Calculated properties

DFT (r2SCAN) gives Ta4MoC5 (I4/m) a cell volume (Z = 2) of 219.6 Å³.
r2SCAN+D3(BJ) gives BaCu$_2$S$_2$ (I4$_1$/amd) a cell volume (Z = 4) of 488.6 Å³ and a volume per atom of 24.43 Å³.
PET-OMat-S (machine-learned potential) gives Ta$_3$Mn$_2$Ag (P4/mmm) a cell volume (Z = 1) of 93.70 Å³.
DFT (PBE) gives cubic Li$_2$S a cell volume (12 atoms) of 185.2 Å³.
PET-OMAD-S (machine-learned potential) predicts that TaCu$_6$Al$_5$ (Cmmm) (remark: doubtful: it relaxed to a cell whose proportions differ from the given one's by over 8%) has a cell volume of 320.3 Å³ and a number of formula units Z of 2.
DFT (r2SCAN) gives Cd4SeTe3 (Pmm2) a cell volume of 268.4 Å³ and a number of atoms in the cell of 8.
DFT (r2SCAN) gives Ni4In3Sn3 (P2/c) a cell volume of 358.6 Å³, a number of atoms in the cell of 20 and a volume per atom of 17.93 Å³.
PBE+U predicts that Eu$_3$STe$_2$ (P$\bar{3}$m1) has a cell volume (Z = 1) of 199.8 Å³.
DFT (PBEsol) predicts that CaMnAsBr (Pmm2) (remark: not the ground state) has a cell volume (4 atoms) of 93.96 Å³.
DFT (PBEsol) gives Cu$_2$CdGeSe$_3$S (Cm) a cell volume (Z = 2) of 349.6 Å³.
DFT (r2SCAN) gives Pb$_3$Sn$_2$HgTe$_6$ (C2/m) a cell volume of 788.8 Å³ and a number of atoms in the cell of 24.
AM05 predicts that Ba$_2$SrCaSe$_4$ (P2/m) has a cell volume (8 atoms) of 253.4 Å³.
DFT (r2SCAN) predicts that K$_5$GaO$_4$ (Pmmn) has a cell volume (20 atoms) of 389.6 Å³.
DFT (PBEsol) gives Pb$_2$HfTiO$_6$ (Pmm2) (remark: doubtful) a cell volume of 133.1 Å³, a number of formula units Z of 1 and a volume per atom of 13.31 Å³.
DFT (r2SCAN) predicts that LaMoGa (P4/nmm) has a cell volume (6 atoms) of 135.5 Å³.
DFT (r2SCAN) predicts that In4AlP4Sb (R3m) has a cell volume (hexagonal axes) of 789.6 Å³ and a number of formula units Z of 3.